DFT results

Compound	Space group	Case	experiment	Functional	Result
intermetallic ZrRuGa	P-62m	-	-	DFT-PBE	calculated density 8.50 g cm⁻³; atomization energy per atom 5.78 eV per atom; electronic DOS g(EF) 0.80 per eV per atom
CdZnO2 (cadmium zinc oxide)	I4_1/amd	-	-	WC	D(E) averaged from about 0.2 eV below to about 0.2 eV above EF 0.015 states/eV per atom
intermetallic VCrBe4	F-43m	-	-	DFT (r2SCAN)	calculated density 4.03 g cm⁻³; atomization energy per atom 4.15 eV per atom; electronic DOS g(EF) 0.25 per eV per atom
rutile GeO2	-	-	-	an optimally tuned hybrid (PBE-based, with a spin-orbit correction)	computed Eg^dir − Eg (optimally tuned hybrid) 0.00 eV
NaY3SiS7	P6_3	-	-	r²SCAN, of the electrons alone, at long wavelengths	linear birefringence 0.028; refractive index (RI) 2.517
Zr2RuC (zirconium ruthenium carbide)	P6_3/mmc	-	-	DFT (r2SCAN)	bulk elastic modulus 183 GPa
BeZnS2 (beryllium zinc sulfide)	P3m1	-	-	DFT-PBEsol	average volume per atom 16.7 Å3/atom
NdYO3 (neodymium yttrium oxide)	Cmc2_1	-	-	DFT (r2SCAN)	calculated density 6.30 g cm⁻³; energy relative to competing phases 40 meV/atom
La2PdPtP2 (lanthanum palladium platinum phosphide)	P-6m2	-	-	DFT (r2SCAN)	calculated density 8.38 g cm⁻³; energy relative to competing phases 2 meV/atom; atomization energy per atom 5.56 eV per atom; electronic DOS g(EF) 0.24 per eV per atom
LiAg3I4 (lithium silver iodide)	P-43m	-	-	r²SCAN with spin-orbit coupling	r2SCAN valence-band split-off energy 0.618 eV; VBM spin splitting (r2SCAN) 3 meV; r2SCAN spin splitting at the conduction band minimum 0.000 meV; r2SCAN Rashba coefficient αR at the CBM 0.00 eV Å; valley splitting at the valence band maximum (r2SCAN) 0.000 meV
Gd(NH2)F2	P2_1/m	-	-	r²SCAN+rVV10	calculated density 5.89 g cm⁻³; energy relative to competing phases 9 meV/atom; atomization energy per atom 4.93 eV per atom
ZrB2 (zirconium boride)	P6/mmm	constrained to the TaB2 lattice	unstrained ZrB2 (AlB2 type, P6/mmm): resistivity 9.2 μΩ cm (293 K)	DFT-PBEsol	phonon resistivity ρph perpendicular to c at T = 300 K 3.105 uOhm cm; phonon contribution to the c-axis resistivity at 300 K 4.042 uOhm cm; electron-phonon coupling strength λ 0.103; electronic mean free path at T = 300 K 69.92 nm
Pb2SnF6 (lead tin fluoride)	Pmc2_1	-	-	r²SCAN+rVV10	average volume per atom 15.8 Å3/atom
NiAs-type SnCu	-	-	-	SCAN	enthalpy of formation -0.02 eV per atom
Ge3SiO8	P2	neutral oxygen monovacancy (site 2 of 4), supercell of 24 atoms	-	HSE06@PBE	computed max. energy gap near EF 2.434 eV; computed highest occupied to lowest unoccupied eigenvalue gap 2.434 eV
MoSiAs	P4/nmm	-	-	DFT (r2SCAN)	magnetic moment per atom 0.00 μB/atom